{"formula": "Hg₃PbSe₃Te", "sg": "Cm", "xc": "r²SCAN", "lowest q = 0 optical phonon frequency ν_opt (minus sign if imaginary) [1/cm]": 18.98}
{"formula": "SnGe2Pb2", "sg": "Imm2", "xc": "MS0", "density of states within about 0.2 eV of the Fermi energy [states/eV per atom]": 0.178}
{"formula": "AsBaCaMgP", "sg": "Cmc2₁", "xc": "r2SCAN+rVV10 shifted to the HSE06 gap", "RI (long-wavelength limit)": 2.79, "high-frequency dielectric constant ε∞": 7.78, "real part of the complex refractive index at 589 nm": 3.30, "Δn (long-wavelength limit)": 0.053, "optical anisotropy Δn (589 nm)": 0.106, "optical absorption edge at 1 μm⁻¹ (direct transitions only) [eV]": 1.89}
{"formula": "lanthanum oxysulphate (La₂O₂(SO₄))", "sg": "C2/c", "case": "(001) slab, La-terminated, with O beneath, from the bulk band edges", "xc": "HSE06", "E_vac − E_CBM [eV]": -0.89}